First-principles data

Compound	Symmetry	Theory	Mixing enthalpy with respect to Pnnm PtSi2 and Pnnm PdSi2 [meV/atom]
Pd3PtSi8	C2/m	hybrid DFT (HSE06)	1.488